Task: estimate the DFT-PBEsol result for tetragonal NaBaTeF (space group P4/nmm).
Answer: unit cell volume 214.8 Å³, number of formula units Z 2 and volume per atom 26.85 Å³

Task: estimate the AM05 result for tetragonal Zr2NiIn (space group P4/mmm).
Answer: unit cell volume (Z = 1) 73.64 Å³

Task: estimate the r²SCAN+D3(BJ) result for monoclinic La2S3 (space group C2/c).
Answer: unit cell volume 619.2 Å³ and number of atoms in the cell 20

Q: What does hybrid DFT (HSE06) give for orthorhombic InAl4AsSb2P2 (space group Imm2)?
A: The volume of the conventional unit cell is 505.3 Å³, the number of formula units Z is 2 and the volume per atom is 25.27 Å³.

Task: estimate the r²SCAN-L result for tetragonal MoAuAl (space group I4mm).
Answer: unit cell volume 95.37 Å³ and number of atoms in the cell 6

Task: estimate the r²SCAN-L result for monoclinic Sr2TaNbO7 (space group Cm).
Answer: volume of the conventional unit cell (Z = 2) 393.5 Å³ and volume per atom 17.89 Å³

Task: estimate the PET-OMat-S (machine-learned potential) result for W4NiGaS8 (space group F-43m).
Answer: conventional cell volume 979.9 Å³ and number of formula units Z 4

Q: What does MACE-MPA-0+D3(BJ) (machine-learned potential) give for triclinic In5GaAs3PSb2 (space group P1)?
A: The unit cell volume is 349.0 Å³, the number of formula units Z is 1 and the volume per atom is 29.08 Å³.

Q: What does DFT (r2SCAN) give for trigonal BaMg2P2O8 (space group P-3)?
A: The unit-cell volume is 199.1 Å³ and the number of atoms in the cell is 13.

Q: What does PET-MAD-S 1.6 (machine-learned potential) give for rhombohedral CaHfN2 (space group R-3m)?
A: The volume of the unit cell (hexagonal axes, 12 atoms) is 154.7 Å³.

Q: What does DFT (LDA) give for hexagonal NiAg (space group P6_3/mmc)?
A: The cell volume (Z = 2) is 52.51 Å³.

Q: What does DFT (r2SCAN) give for monoclinic Zn24Be3S26 (space group Cm)?
A: The cell volume (Z = 2) is 2052 Å³.

Q: What does DFT-PBEsol give for rhombohedral Ga6AlAsSb6 (space group R3m)?
A: The volume of the conventional unit cell (hexagonal axes, Z = 3) is 1169 Å³.

Task: estimate the DFT (r2SCAN) result for tetragonal Ga8As5N3 (space group I4/mmm).
Answer: cell volume V (32 atoms) 501.3 Å³

Q: What does DFT (r2SCAN) give for LiCuO2 (space group C2/m)?
A: The cell volume V (Z = 2) is 74.32 Å³ and the volume per atom is 9.290 Å³.

Task: estimate the DFT (LDA) result for bcc Co.
Answer: unit cell volume (2 atoms) 20.57 Å³ and volume per atom 10.29 Å³